Simulation summary

Q: What does r2SCAN meta-GGA give for Mg on Hf's site next to Zr on Hf's site in monoclinic HfO2 [P21/c]?
A: The E_rel (lowest found at r = 4.54 Å, q = -2, zero at the nearest pair) is 0.02 eV.

Q: What does r2SCAN meta-GGA give for the vacancy–Y complex (V(O)–Y(Zr)) in monoclinic ZrO2 [P21/c, no. 14]?
A: The E_rel (lowest found at r = 4.91 Å, q = +1, zero at the nearest pair) is 0.38 eV and the E_rel (lowest found at r = 5.02 Å, q = +1, zero at the nearest pair) is 0.38 eV.

Task: estimate the r2SCAN meta-GGA result for the Mg–F complex (Mg(In)–F(O)) in c-In2O3.
Answer: E_rel (lowest found at r = 4.01 Å, q = 0, zero at the nearest pair) 0.36 eV, E_rel (lowest found at r = 4.11 Å, q = 0, zero at the nearest pair) 0.34 eV and E_rel (lowest found at r = 4.55 Å, q = 0, zero at the nearest pair) 0.32 eV

Q: What does r2SCAN meta-GGA give for the Mg–Cl complex (Mg(Al)–Cl(O)) in corundum (Al2O3)?
A: The E_rel (lowest found at r = 3.22 Å, q = 0, zero at the nearest pair) is 0.29 eV, the E_rel (lowest found at r = 3.43 Å, q = 0, zero at the nearest pair) is 0.25 eV, the E_rel (lowest found at r = 3.56 Å, q = 0, zero at the nearest pair) is 0.32 eV, the E_rel (lowest found at r = 3.86 Å, q = 0, zero at the nearest pair) is 0.31 eV, the E_rel (lowest found at r = 4.16 Å, q = 0, zero at the nearest pair) is 0.38 eV and the E_rel (lowest found at r = 4.33 Å, q = 0, zero at the nearest pair) is 0.47 eV.

Q: What does r2SCAN meta-GGA give for the O–Mg complex (O(C)–Mg(C)) in C [Fd-3m, no. 227]?
A: The E_rel (lowest found at r = 2.52 Å, q = 0, zero at the nearest pair) is 4.40 eV, the E_rel (lowest found at r = 2.95 Å, q = 0, zero at the nearest pair) is 4.30 eV and the E_rel (lowest found at r = 3.56 Å, q = 0, zero at the nearest pair) is 5.13 eV.

Q: What does r2SCAN meta-GGA give for the B–B complex (B(Ge)–B(Ge)) in zinc-blende Si0.5Ge0.5 (atomically ordered alloy)?
A: The E_rel (lowest found at r = 5.55 Å, q = -2, zero at the nearest pair) is -0.21 eV.

Q: What does r2SCAN meta-GGA give for Al on Ga's site next to N on O's site in InGaZnO4 [P2/m] (an ordered alloy)?
A: The E_rel (lowest found at r = 3.79 Å, q = -1, zero at the nearest pair) is -0.10 eV, the E_rel (lowest found at r = 3.92 Å, q = -1, zero at the nearest pair) is -0.11 eV and the E_rel (lowest found at r = 3.94 Å, q = -1, zero at the nearest pair) is -0.14 eV.

Task: estimate the r2SCAN meta-GGA result for Sb on Ge's site next to a vacancy of Ge in rutile GeO2 [P42/mnm].
Answer: E_rel (lowest found at r = 4.41 Å, q = -3, zero at the nearest pair) 0.84 eV

Task: estimate the r2SCAN meta-GGA result for the S–Al complex (S(N)–Al(Ga)) in wurtzite GaN.
Answer: E_rel (lowest found at r = 3.23 Å, q = +1, zero at the nearest pair) -0.07 eV, E_rel (lowest found at r = 3.73 Å, q = +1, zero at the nearest pair) -0.09 eV, E_rel (lowest found at r = 3.74 Å, q = +1, zero at the nearest pair) -0.10 eV and E_rel (lowest found at r = 4.54 Å, q = +1, zero at the nearest pair) -0.11 eV

Task: estimate the r2SCAN meta-GGA result for the Li–Ag complex (Li(Zn)–Ag(Zn)) in wurtzite ZnO.
Answer: E_rel (lowest found at r = 4.56 Å, q = -2, zero at the nearest pair) -0.11 eV